r2SCAN+U gives ZnNiFeGaO5 (Pm) a highest magnetic moment on any atom of 3.97 μB, a magnetic polarization J of 0.00 T and a lowest energy among non-FM spin configurations, referenced to FM of -78 meV per magnetic atom. r2SCAN+U predicts that InVO3 (P-1) (remark: the magnetic order is undecided) has a highest magnetic moment on any atom of 1.58 μB, a magnetic polarization J of 0.40 T and a lowest energy among non-FM spin configurations, referenced to FM of 0.0 meV per magnetic atom. r2SCAN meta-GGA gives CrCeB4 (Pbam) a highest magnetic moment on any atom of 1.61 μB, a magnetic polarization J of 0.00 T, an unsigned degree of spin polarisation at EF of 0.00 % and a lowest energy among non-FM spin configurations, referenced to FM of -20 meV per magnetic atom. r2SCAN meta-GGA predicts that PtCo7 (Fm-3m) has a highest magnetic moment on any atom of 2.04 μB, a magnetic polarization J of 1.74 T, an unsigned degree of spin polarisation at EF of 68 % and a lowest energy among non-FM spin configurations, referenced to FM of 128 meV per magnetic atom. r2SCAN meta-GGA predicts that CrV2Te4 (C2/m) has a highest magnetic moment on any atom of 3.52 μB, a magnetic polarization J of 0.54 T, an unsigned degree of spin polarisation at EF of 99 % and a lowest energy among non-FM spin configurations, referenced to FM of 10 meV per magnetic atom. r2SCAN+rVV10 gives TaMn2Se6 (R-3) a highest magnetic moment on any atom of 3.58 μB, a magnetic polarization J of 0.41 T, an unsigned degree of spin polarisation at EF of 100 % and a lowest energy among non-FM spin configurations, referenced to FM of 14 meV per magnetic atom. r2SCAN+U+rVV10 gives MnRhO2(SeO3) (P-1) a highest magnetic moment on any atom of 3.34 μB, a magnetic polarization J of 0.00 T and a lowest energy among non-FM spin configurations, referenced to FM of -11 meV per magnetic atom. r2SCAN+rVV10 predicts that YbSiBr6 (P-1) (remark: the magnetic order is undecided) has a highest magnetic moment on any atom of 0.54 μB, a magnetic polarization J of 0.02 T, an unsigned degree of spin polarisation at EF of 100 % and a lowest energy among non-FM spin configurations, referenced to FM of 0.0 meV per magnetic atom. r2SCAN meta-GGA predicts that RhFeSi2 (P21) has a highest magnetic moment on any atom of 1.53 μB, a magnetic polarization J of 0.00 T, an unsigned degree of spin polarisation at EF of 0.00 % and a lowest energy among non-FM spin configurations, referenced to FM of -11 meV per magnetic atom. r2SCAN+U predicts that NiY2SrO5 (Pna21) has a highest magnetic moment on any atom of 1.61 μB, a magnetic polarization J of 0.00 T and a lowest energy among non-FM spin configurations, referenced to FM of -2 meV per magnetic atom. r2SCAN+U gives GaV2O4 (I41md) a highest magnetic moment on any atom of 1.82 μB and a magnetic polarization J of 0.00 T. r2SCAN meta-GGA gives Fe4TbB (P6/mmm) (remark: 4f moments left out) a highest magnetic moment on any atom of 2.79 μB, a magnetic polarization J of 1.24 T, an unsigned degree of spin polarisation at EF of 11 % and a lowest energy among non-FM spin configurations, referenced to FM of 25 meV per magnetic atom.